Simulation summary

alpha-Zn3V2O8
functional: PBEsol
unit-cell volume: 573.3 Å³
number of atoms in the cell: 52

Sr3SnSe (Pm-3m)
functional: r²SCAN
unit-cell volume (5 atoms): 194.8 Å³

SrFeOsO6 (P312)
functional: SevenNet-0 (machine-learned potential)
unit-cell volume: 127.5 Å³
number of atoms in the cell: 9

AlRhS3 (R3c)
functional: r²SCAN
unit-cell volume (hexagonal axes): 503.4 Å³
number of atoms in the cell: 30

In3GaN3Sb (Amm2)
functional: r2SCAN+SOC
unit-cell volume (Z = 2): 297.4 Å³

Fe3Co2Al (P4/mmm)
functional: PBEsol
unit-cell volume (6 atoms): 67.03 Å³
volume per atom: 11.17 Å³

dolomite CaMg(CO3)2
functional: PBE
unit-cell volume (hexagonal axes, Z = 3): 330.9 Å³

Ni2CdZnSe4 (I-42m)
functional: r²SCAN
unit-cell volume: 348.6 Å³
number of atoms in the cell: 16

Y6Se5 (C2/m)
functional: r²SCAN
unit-cell volume (Z = 2): 555.9 Å³
volume per atom: 25.27 Å³

Fe3CrO6 (I-4m2)
functional: r2SCAN+U
unit-cell volume (Z = 8): 876.0 Å³
volume per atom: 10.95 Å³

YAl3Ge3 (R-3)
functional: r²SCAN
unit-cell volume (hexagonal axes, Z = 6): 919.4 Å³
volume per atom: 21.89 Å³

Zn8TeSe7 (F-43m)
functional: r²SCAN
unit-cell volume (64 atoms): 1501 Å³